formula & symmetry & functional & remark & result \\
\hline
tetradymite-type Bi2Te2Se & - & rev-vdW-DF2 & - & magnetic moment 0.00 μB per formula unit \\
beta-lithium beryllium silicate & - & r2SCAN & - & magnetic moment per formula unit 0.00 μB \\
PrMnO4 & I41/amd, tetragonal & r2SCAN+rVV10 & 4f moments left out & total magnetization per formula unit 0.00 μ_B \\
K3Ag3As2 & R-3m, rhombohedral & r2SCAN+rVV10 & - & total magnetic moment 0.00 μB per formula unit \\